According to DFT-r2SCAN, Y2Pt3ZnSn4 (P-4m2) has a reflectivity (450 nm) of 47 %, a reflectivity (550 nm) of 49 %, a reflectivity (633 nm) of 48 % and a reflectivity (650 nm) of 47 %. At the DFT-r2SCAN level, the Sc-Mg-Ag compound ScMg2Ag (F-43m) shows a reflectivity (450 nm) of 48 %, a reflectivity (550 nm) of 48 %, a reflectivity (633 nm) of 50 % and a reflectivity (650 nm) of 52 %. According to DFT-r2SCAN, calcium palladium phosphide (CaPdP) (Pmc2_1) has a reflectivity (450 nm) of 47 %, a reflectivity (550 nm) of 47 %, a reflectivity (633 nm) of 45 % and a reflectivity (650 nm) of 46 %. At the DFT-r2SCAN level, the Zr-Ir-Al compound ZrIr5Al4 (P4/mmm) shows a reflectivity (450 nm) of 43 %, a reflectivity (550 nm) of 47 %, a reflectivity (633 nm) of 48 % and a reflectivity (650 nm) of 48 %. At the DFT-r2SCAN level, the Hf-In-Ga compound Hf9In2Ga (P4/mmm) shows a reflectivity (450 nm) of 53 %, a reflectivity (550 nm) of 57 %, a reflectivity (633 nm) of 65 % and a reflectivity (650 nm) of 65 %. At the DFT-r2SCAN level, Ca2Ni3AgAs4 (P-4m2) shows a reflectivity (450 nm) of 32 %, a reflectivity (550 nm) of 40 %, a reflectivity (633 nm) of 57 % and a reflectivity (650 nm) of 59 %. At the DFT-r2SCAN level, La2Pt4ZnGe3 (P-4m2) shows a reflectivity (450 nm) of 42 %, a reflectivity (550 nm) of 44 %, a reflectivity (633 nm) of 48 % and a reflectivity (650 nm) of 48 %. According to DFT-r2SCAN, the Hf-Ta-Co compound HfTaCo (Ima2) has a reflectivity (450 nm) of 55 %, a reflectivity (550 nm) of 59 %, a reflectivity (633 nm) of 61 % and a reflectivity (650 nm) of 61 %. According to DFT-r2SCAN, the La-Rh-Ga compound La3Rh3Ga8 (C2/m) has a reflectivity (450 nm) of 52 %, a reflectivity (550 nm) of 55 %, a reflectivity (633 nm) of 57 % and a reflectivity (650 nm) of 57 %. At the DFT-r2SCAN level, the Rh-Pd-Sn compound RhPdSn (P6_3/mmc) shows a reflectivity (450 nm) of 46 %, a reflectivity (550 nm) of 50 %, a reflectivity (633 nm) of 51 % and a reflectivity (650 nm) of 52 %. According to DFT-r2SCAN, the Ti-Ta-Pt compound TiTaPt2 (P4/mmm) has a reflectivity (450 nm) of 52 %, a reflectivity (550 nm) of 58 %, a reflectivity (633 nm) of 61 % and a reflectivity (650 nm) of 62 %. According to DFT-r2SCAN, the Ti-Au-Al compound Ti2AuAl2 (P4/mbm) has a reflectivity (450 nm) of 52 %, a reflectivity (550 nm) of 51 %, a reflectivity (633 nm) of 53 % and a reflectivity (650 nm) of 53 %.